Calculated properties

Sr4SnTe5 (No. 79) by r²SCAN+rVV10 => total magnetic moment 0.00 μB/formula unit
Heusler CrFe2Ga (Fm-3m) by r²SCAN (remark: doubtful) => magnetic moment 4.75 μB per formula unit
YHfN2 (R-3m) by r²SCAN => magnetic moment 0.00 μB/formula unit
lead manganese tungstate (No. 225) by TASK (remark: other calculations of this phase find no net moment) => total magnetic moment 5.0 μB/formula unit
RbNb2WRe3Te6 (Pm) by r²SCAN => magnetic moment 0.00 μB per formula unit
NiCr2SnO6 (No. 146) by AM05 (remark: another spin order may be lower) => net moment 4.0 μB per formula unit
WCo23Rh24As24 (No. 6) by r²SCAN (remark: the magnetic order is undecided) => total magnetic moment 14.12 μB per formula unit
CrPt2In (No. 123) by AM05 => total spin moment 0.00 μB/formula unit
HfCoGa5 (No. 123) by r²SCAN => total spin moment 0.00 μB per formula unit
V4CrFe3 (P4/mmm) by WC (remark: another spin order may be lower) => net moment 1.37 μB/formula unit
NaGeVSiO6 (No. 5) by r²SCAN+U => total spin moment 0.00 μB per formula unit
SrThN2 (No. 166) by r²SCAN => net magnetic moment 0.00 μB per formula unit
Ru4Co2PtNi (No. 38) by N12 (remark: another spin order may be lower) => total spin moment 3.10 μB per formula unit
LiSiBO4 (I-4) by r²SCANh => total spin moment 0.00 μB/formula unit
Mn ferrite (No. 63) by HSE06 => magnetic moment 0.00 μB/formula unit
CaAsS3 (No. 14) by r²SCAN => magnetic moment 0.00 μB/formula unit
ScNiB (No. 62) by r²SCAN => net moment 0.00 μB/formula unit
KLaSiS4 (No. 4) by r²SCAN+rVV10 => magnetic moment 0.00 μB/formula unit
Ca2PbI6 (No. 148) by r²SCAN+rVV10 => magnetic moment 0.00 μB/formula unit
Cu2NiIn (No. 63) by r²SCAN => magnetic moment 0.00 μB per formula unit
PbAu2Cl4 (No. 2) by HSE06 => total spin moment per formula unit 0.00 μB
CsCe(BO3)(CN2) (No. 2) by r²SCAN+rVV10 => total spin moment per formula unit 0.00 μB
Lu6MnTe2 (No. 189) by r²SCAN => total magnetic moment 1.38 μB/formula unit
Sr2Rh3As (R-3m) by PBE => net moment 0.00 μB per formula unit
Mg4V4B6O5 (No. 166) by PBE => net moment per formula unit 0.00 μB
HfTi2VO8 (No. 3) by WC (remark: another spin order may be lower) => net moment 1.00 μB/formula unit
RbReO3Cl (No. 11) by TM => magnetic moment per formula unit 0.43 μB
Fe3Co2Pt (No. 164) by WC (remark: another spin order may be lower) => total spin moment per formula unit 12.32 μB
RaMnO2 (No. 14) by r²SCAN+U => total magnetic moment 0.00 μB per formula unit
Ti3Mn3Sn2 (No. 187) by revTPSS (remark: doubtful; another spin order may be lower) => magnetic moment 3.96 μB per formula unit
Na3Mn2O6 (No. 5) by r²SCAN+U => magnetic moment per formula unit 5.00 μB
Ba3Ge4Te (No. 62) by r²SCAN+rVV10 => net moment per formula unit 0.00 μB